* tetragonal ZnSnAs2 (101) deposited on hexagonal Si3N4 (11-20): r²SCAN+rVV10 with HSE06 band edges valence offset (film less substrate) 2.74 eV, conduction offset (film less substrate) -2.40 eV
* AgMoF6 in P-1: r²SCAN+U shifted to the HSE06 gap calculated onset above band gap 0.22 eV, onset of direct absorption at 10 per μm 2.65 eV, direct absorption at 589 nm 0.88 per μm, efficiency of an ideal solar cell 0.5 μm thick by direct absorption 17.9 %
* CaY2Be2P4ON10 in Cmm2: r²SCAN net moment 0.00 μB per atom
* BiMgIO6 in P312: r²SCAN quadrupole coupling size (Mg) 4.26 MHz, highest NQR line (Mg) 1.28 MHz, field gradient Vzz (I) 1.25 ×10²¹ V/m², field gradient's asymmetry (I) 0.00, quadrupole coupling size (I) 20.7 MHz, highest NQR line (I) 6.22 MHz
* Ti2RuZn in P4/mmm, ruthenium-99 Mössbauer spectra: r²SCAN isomer shift against Ru metal (Ru) 0.11 mm/s, quadrupole coupling (Ru) 0.07 mm/s, field gradient Vzz (Ru) 0.86 ×10²¹ V/m², field gradient's asymmetry (Ru) 0.00
* PdCo2NiGe2(11-20) slab in P3m1, 8.0 Å thick film: optB86b-vdW work function 4.94 eV
* RhSi2O(PO4)3 in P321: r²SCAN powder d 0.05 pm/V, largest d with pump and harmonic polarised alike 0.07 pm/V, Miller ratio 0.009 pm/V
* ordered Ba0.25Sr0.75O in Pm-3m, at 2 gigapascals: MS-B86bl volume 18.4 Å³ per atom
* AuTl3Bi in C2/m: Meep, on r²SCAN contrast of the mask's dense lines 93.9 %, mask's difference in best focus between two pitches 17.0 nm
* NaPtF5 in C2/c: r²SCAN field gradient Vzz (Na) -0.77 ×10²¹ V/m², field gradient's asymmetry (Na) 0.28, quadrupole coupling size (Na) 1.94 MHz, highest NQR line (Na) 0.982 MHz
* Hf2ZrVN2 in Pm: r²SCAN energy of formation -1.22 eV per atom
* monoclinic GdNbO4 (010) deposited on monoclinic Y2MoO6 (010): r²SCAN+rVV10 with HSE06 band edges (remark: 4f levels left out) valence offset (film less substrate) -0.502 eV, conduction offset (film less substrate) 1.35 eV
* TbVO4 in I41/amd: r²SCAN (remark: 4f levels left out) energy above hull 0.0 meV/atom, density 5.64 g/cm³
* PtZn8 in I4/mmm: PET-OMAD-S (machine-learned potential) volume 13.9 Å³ per atom
* ScSe in P63/mmc: r²SCAN wavelength (dip in reflectance) 450 nm, reflectance (dip in reflectance) 11 %
* KNa2YCl6 in R3: DFT-LDA volume 25.8 Å³ per atom